First-principles data

r2SCAN run on orthorhombic MgSiN2 in Pna21, no. 33 finished: excess energy of the non-polar reference phase over the polar crystal = 267 meV per atom